Calculated properties

compound  symmetry  functional  ratio of bulk to shear moduli (K/G)  longitudinal sound velocity [km s⁻¹]  transverse elastic wave velocity vt [km s⁻¹]  average elastic wave velocity vm [km s⁻¹]  θD [K]  minimum lattice thermal conductivity [W/m·K]
MgRhF6  P312  r²SCAN  1.88  5.29  2.95  3.29  432  1.2
RbTbS2  R-3m  r2SCAN+rVV10  1.61  4.36  2.54  2.82  279  0.58